At the r2SCAN level, Cu1 Ni2 Y2 [Immm] shows an avg. Bader charge (Y) of 1.51 e, an avg. Bader charge (Ni) of -1.13 e and an avg. Bader charge (Cu) of -0.76 e.

According to r2SCAN, Ag4 Sc5 Si6 [Immm] has an avg. Bader charge (Sc) of 1.54 e, an avg. Bader charge (Ag) of -0.63 e and an avg. Bader charge (Si) of -0.87 e.

According to r²SCAN+rVV10, La1 Se5 Th4 [C2/m] has an avg. Bader charge (La) of 1.45 e, an avg. Bader charge (Th) of 1.69 e and an avg. Bader charge (Se) of -1.64 e.

At the r2SCAN level, Au3 Ca3 Ga8 [C2/m] shows an avg. Bader charge (Ca) of 1.39 e, an avg. Bader charge (Au) of -1.23 e and an avg. Bader charge (Ga) of -0.06 e.

At the r2SCAN level, Ga4 Ir1 Ni1 Sr2 [Amm2] shows an avg. Bader charge (Sr) of 1.35 e, an avg. Bader charge (Ni) of -0.77 e, an avg. Bader charge (Ir) of -1.53 e and an avg. Bader charge (Ga) of -0.10 e.

At the r²SCAN+rVV10 level, C13H12Br2N4OZn [P-1] shows an avg. Bader charge (Zn) of 1.17 e, an avg. Bader charge (C) of 0.31 e, an avg. Bader charge (O) of -1.24 e, an avg. Bader charge (N) of -1.08 e, an avg. Bader charge (H) of 0.14 e and an avg. Bader charge (Br) of -0.65 e.

At the r²SCAN+rVV10 level, Ba2Sb4SiS10 [P42/mbc] shows an avg. Bader charge (Ba) of 1.54 e, an avg. Bader charge (Sb) of 1.25 e, an avg. Bader charge (Si) of 2.69 e and an avg. Bader charge (S) of -1.08 e.

According to r2SCAN, BaNi2In [P63/mmc] has an avg. Bader charge (Ba) of 1.17 e, an avg. Bader charge (Ni) of -0.52 e and an avg. Bader charge (In) of -0.13 e.

According to r2SCAN, SrNiPdGa [R3m] has an avg. Bader charge (Sr) of 1.37 e, an avg. Bader charge (Ni) of -0.46 e, an avg. Bader charge (Pd) of -0.94 e and an avg. Bader charge (Ga) of 0.03 e.

According to r²SCAN+rVV10, I8 Rb1 Tl2 Zr1 [P-1] has an avg. Bader charge (Rb) of 0.87 e, an avg. Bader charge (Tl) of 0.63 e, an avg. Bader charge (Zr) of 2.03 e and an avg. Bader charge (I) of -0.52 e.

At the r²SCAN+rVV10 level, K1 Mn1 Sc1 Te3 [Cmcm] shows an avg. Bader charge (K) of 0.81 e, an avg. Bader charge (Mn) of 0.86 e, an avg. Bader charge (Sc) of 1.70 e and an avg. Bader charge (Te) of -1.12 e.

According to r²SCAN+rVV10, K2TlVTe4 [I-42m] has an avg. Bader charge (K) of 0.80 e, an avg. Bader charge (Tl) of 0.40 e, an avg. Bader charge (V) of 1.18 e and an avg. Bader charge (Te) of -0.80 e.